Calculated properties

Calculations on a free-standing 2D crystal of SnPtSe4 [C2/m] (2 ML) with r²SCAN+D3(BJ)-ATM yield a cleavage energy Ecl of 0.3 J/m^2.